First-principles data

Compound  Space group  Theory  Reflectance (450 nm) [%]  Reflectance (550 nm) [%]  Reflectance (633 nm) [%]  Reflectance (650 nm) [%]
Mg-Pt-Al compound MgPtAl5  No. 123  r2SCAN meta-GGA  71  75  72  72
Co-Pd compound Co3Pd5  No. 123  r2SCAN meta-GGA  62  67  68  69